cubic SrSiO3 in No. 221, O vacancy (V(O)), optimal growth conditions for forming the defect by r2SCAN with HSE06 band edges (remark: further charges may be stable) -> midgap formation energy -0.44 eV
RbBSe3 in P21/c, P on Se's site, site 4e at 0.44 0.68 0.68, in the growth that favours it most by r2SCAN+rVV10 with HSE06 band edges -> midgap formation energy 0.98 eV
Bi10Mo3O24 in C2, Bi vacancy, site 4c at 0.24 0.48 0.81, in the growth that favours it most by r2SCAN with HSE06 band edges (remark: further charges may be stable) -> midgap formation energy 2.04 eV
scheelite-type VLuO4, H interstitial defect (H(i)), optimal growth conditions for forming the defect by r2SCAN with HSE06 band edges -> midgap formation energy 0.42 eV